According to MACE-MPA-0 (machine-learned potential), TiNbVN3 [No. 15] has a cell volume (Z = 4) of 232.4 Å³.
According to SevenNet-l3i5 (machine-learned potential), Sn2Pb3Si3 [No. 6] has a conventional cell volume (Z = 1) of 264.1 Å³.
At the r2SCAN+rVV10 level, VTiMo2Te8 [No. 25] shows a cell volume of 311.7 Å³, a number of formula units Z of 1 and a volume per atom of 25.97 Å³.
At the vdW-DF3-opt1 level, Sc2Rh4GaAl [No. 123] shows a unit cell volume of 117.2 Å³, a number of formula units Z of 1 and a volume per atom of 14.65 Å³.
At the r2SCAN+rVV10 level, BaSbO2(OH)3 [P-1] shows a unit cell volume of 223.2 Å³ and a number of formula units Z of 2.
According to rSCAN, ScZr2N3 [No. 71] has a volume of the conventional unit cell of 141.6 Å³ and a number of formula units Z of 2.
At the DFT-r2SCAN level, YFeCoH6 [No. 160] shows a conventional cell volume (hexagonal axes) of 213.8 Å³ and a number of atoms in the cell of 27.
According to DFT-r2SCAN, MoRu2Ni [No. 123] has a unit-cell volume (Z = 1) of 52.89 Å³.
At the DFT-r2SCAN level, InWN2 [No. 187] shows a unit cell volume of 261.6 Å³ and a number of atoms in the cell of 20.
According to DFT-PBE, MgO [P63mc] has a unit cell volume of 97.63 Å³ and a number of atoms in the cell of 8.
According to DFT-r2SCAN, AcSi2 [No. 141] has a unit cell volume of 287.2 Å³ and a number of formula units Z of 4.
At the DFT-r2SCAN level, Ti5Re4Zn [No. 123] shows a volume of the conventional unit cell (Z = 1) of 151.1 Å³.
At the MS0 level, Sc2InN3 [No. 71] shows a cell volume V (Z = 2) of 143.2 Å³.
According to r2SCAN+rVV10, InICl2 [No. 12] has a cell volume of 491.8 Å³ and a number of formula units Z of 4.
At the vdW-DF-cx level, Ca2C [Fm-3m] shows a unit cell volume of 242.1 Å³ and a number of formula units Z of 4.
According to DFT-r2SCAN, AlTiO3 [R32] has a unit cell volume (hexagonal axes) of 285.0 Å³, a number of formula units Z of 6 and a volume per atom of 9.500 Å³.